Computed values

With DFT (PBEsol), we obtain for Mo4CrW3Mn4Al4 (space group P-43m) (remark: not the ground state) a cell volume of 220.7 Å³, a number of atoms in the cell of 16 and a volume per atom of 13.79 Å³.
With DFT (r2SCAN), we obtain for tetragonal copper magnesium tin sulfide (space group I-42m, no. 121) a cell volume of 329.8 Å³ and a number of formula units Z of 2.
Calculations on tetragonal Mg3Pd2Sn (space group P4/mmm, no. 123) with DFT (r2SCAN) yield a cell volume V of 109.6 Å³, a number of formula units Z of 1 and a volume per atom of 18.27 Å³.
With r2SCAN+U, we obtain for BaPuTi2O6 (space group P4/mmm) a unit-cell volume (10 atoms) of 123.9 Å³.